{"formula": "hexagonal yttrium disilicide", "xc": "PBEsol", "cell volume [Å³]": 55.71, "number of atoms in the cell": 3}
{"formula": "Pb3Zn2S5", "sg": "C2/m, #12", "xc": "HSE06", "unit cell volume (Z = 2) [Å³]": 510.7}